Calculated properties

Crystal, Space group, System, Theory, Remark, Result
Be₄Te₃Se, "Amm2, orthorhombic", "+3% biaxial strain parallel to (010), zero out-of-plane strain", DFT (PBEsol), -, lowest optical-branch frequency at the BZ center (negative for an imaginary mode) 34.57 cm-1
Ni₉ZnO₁₀, "P1̄, triclinic", "(110) facet, terminated by ZnNi₄O₅ over Ni₅O₅, from the bulk band edges", r2SCAN+U, -, VBM depth below vacuum 5.13 eV
beta-TiAl₂O₅, "Cmcm, orthorhombic", "Co_Ti defect, in the growth regime where the defect forms most readily", r2SCAN with HSE06 band edges, -, defect formation energy of the +3 charge state for EF at the valence band edge 0.20 eV; defect formation energy of the +2 charge state for EF at the valence band edge 0.10 eV; defect formation energy of the +1 charge state for EF at the valence band edge 0.45 eV; defect formation energy of the 0 charge state for EF at the valence band edge 1.48 eV; defect formation energy of the -1 charge state for EF at the valence band edge 3.53 eV; defect formation energy of the -2 charge state for EF at the valence band edge 7.02 eV
Cr₂La₃N₆, "I4/mmm, tetragonal", -, r2SCAN meta-GGA, -, N_5d(EF) of La in states/(eV·La atom) 0.11; N_4f(EF) of La in states/(eV·La atom) 0.046; N_3d(EF) of Cr in states/(eV·Cr atom) 1.06; N_2p(EF) of N in states/(eV·N atom) 0.22
Nb₄TaTi, "C2/m, monoclinic", -, r2SCAN meta-GGA, -, mean Bader charge on titanium atoms 0.88 e; mean Bader charge on tantalum atoms -0.26 e; mean Bader charge on niobium atoms -0.15 e
Pu₂AgNa₃S₆, "C2/m, monoclinic", -, r2SCAN meta-GGA, -, electron DOS mass mde 9.5 m_e; effective density of states for electrons at T = 300 K 7.3e+20 cm⁻³; E(next same-spin CB) − E(lowest CB) 0.00 eV; spin splitting between the conduction band edges 1.36 eV; hole effective mass mh* 1.6 m_e; mh* (DOS) 1.7 m_e
AlZn₂O₂N, "Cmc2₁, orthorhombic", C_O defect, r2SCAN with HSE06 band edges, further charges may be stable, (4+/3+) defect level above the top of the valence band 1.09 eV; (4+/3+) defect level below the bottom of the conduction band 2.22 eV; (3+/0) defect level above the top of the valence band 1.41 eV; (3+/0) defect level below the bottom of the conduction band 1.90 eV; acceptor ionization energy (0/−) 2.26 eV; (0/−) defect level below the bottom of the conduction band 1.05 eV
K2AuCoO4, Pm, -, LC-ωPBE, -, net spin moment 0.00 μ_B/atom
FeNaF₆, "P4₂nm, tetragonal", -, r2SCAN+U, -, hull distance 13 meV atom⁻¹; D_calc 2.78 g/cm³
Fe₃Ti₂As₂, "R3m, rhombohedral", -, r2SCAN shifted to the HSE06 gap, -, static refractive index n(0) 4.61; high-frequency relative permittivity 21.3; real part of the complex refractive index at 589 nm 6.92; long-wavelength refractive-index anisotropy 0.071; double refraction for 589 nm light 0.225; direct absorption onset at α = 1 μm⁻¹ 1.84 eV
Y₃SbO₇, "Cmcm, orthorhombic", holes in the valence band, HSE06 + SOC, -, thermopower at 600 K for a doping level of 1e+18 cm⁻³ 662 μV/K; thermopower at 600 K for a doping level of 1e+19 cm⁻³ 464 μV/K; thermopower at 600 K for a doping level of 1e+20 cm⁻³ 271 μV/K; thermopower at 600 K for a doping level of 1e+21 cm⁻³ 107 μV/K
CsRbSnSe3, C2/m, -, r2SCAN+rVV10, -, hole eff. mass (b direction) 0.59 m_e; hole effective mass mh* at 2° from the (001) normal 8.6 m_e; hole effective mass at 2 degrees from the crystallographic a direction 15 m_e
Bi₄Au₅, "I4/mmm, tetragonal", -, r2SCAN meta-GGA, -, Im ε_inter at ħω = 0.5 eV 63; Im ε_inter at ħω = 0.75 eV 55; Im ε_inter at ħω = 1 eV 54; Im ε_inter at ħω = 1.25 eV 43; Im ε_inter at ħω = 1.5 eV 40; Im ε_inter at ħω = 2 eV 28
MgSi₂B₁₂, "Pnma, orthorhombic", "In_Si defect, crystallographic site 4c, frac. coords. [0.08, 0.25, 0.87]", r2SCAN with HSE06 band edges, further charges may be stable, emission FWHM at 300 K for hole capture in charge state -1 0.35 eV
LaTlK₂Cl₆, "P2₁/c, monoclinic", -, r2SCAN+rVV10, -, number of 3p electrons per potassium atom in filled states 6.0; centre of gravity of the occupied K 3p states with respect to the top of the valence band -11.83 eV; number of 6s electrons per thallium atom in filled states 1.9; centre of gravity of the occupied Tl 6s states with respect to the top of the valence band -2.73 eV; number of 6p electrons per thallium atom in filled states 0.8; number of 5d electrons per lanthanum atom in filled states 1.6
Al₃InN₂As₂, "P3m1, trigonal", applied [11̄00]–[112̄0] shear of +1.2%, r2SCAN meta-GGA, -, mean NN distance 2.156 Å; shortest bond length from N to its first coordination sphere 1.878 Å; maximum first-shell bond length around nitrogen 2.193 Å